* LaPd4Cu (P-6m2, hexagonal): r²SCAN absorptive part of the interband relative permittivity at 3 eV 13, absorptive part of the interband relative permittivity at 5 eV 6.8
* Mg3Ni2In4 (C2/m, monoclinic): r²SCAN absorptive part of the interband relative permittivity at 3 eV 14, absorptive part of the interband relative permittivity at 5 eV 3.6
* Mg4Rh2SnGe (P-6m2, hexagonal): r²SCAN absorptive part of the interband relative permittivity at 0.5 eV 23, absorptive part of the interband relative permittivity at 0.75 eV 22, absorptive part of the interband relative permittivity at 1 eV 17, absorptive part of the interband relative permittivity at 1.25 eV 13, absorptive part of the interband relative permittivity at 1.5 eV 14, absorptive part of the interband relative permittivity at 2 eV 14
* Pd4SnTe (Cmcm, orthorhombic): r²SCAN absorptive part of the interband relative permittivity at 0.5 eV 68, absorptive part of the interband relative permittivity at 0.75 eV 74, absorptive part of the interband relative permittivity at 1 eV 52, absorptive part of the interband relative permittivity at 1.25 eV 37, absorptive part of the interband relative permittivity at 1.5 eV 26, absorptive part of the interband relative permittivity at 2 eV 15
* La2AgZn4Ga3 (P-4m2): r²SCAN absorptive part of the interband relative permittivity at 3 eV 12, absorptive part of the interband relative permittivity at 5 eV 8.1
* chalcopyrite CdSnSb2: r²SCAN+rVV10 absorptive part of the interband relative permittivity at 0.5 eV 2.7, absorptive part of the interband relative permittivity at 0.75 eV 3.2, absorptive part of the interband relative permittivity at 1 eV 4.5, absorptive part of the interband relative permittivity at 1.25 eV 10, absorptive part of the interband relative permittivity at 1.5 eV 18, absorptive part of the interband relative permittivity at 2 eV 10
* Zr2Au3Zn3 (R3m, rhombohedral): r²SCAN absorptive part of the interband relative permittivity at 3 eV 16, absorptive part of the interband relative permittivity at 5 eV 9.8
* SrReO2N (Pmma, orthorhombic): r²SCAN absorptive part of the interband relative permittivity at 0.5 eV 1.8, absorptive part of the interband relative permittivity at 0.75 eV 0.56, absorptive part of the interband relative permittivity at 1 eV 0.80, absorptive part of the interband relative permittivity at 1.25 eV 4.3, absorptive part of the interband relative permittivity at 1.5 eV 9.8, absorptive part of the interband relative permittivity at 2 eV 11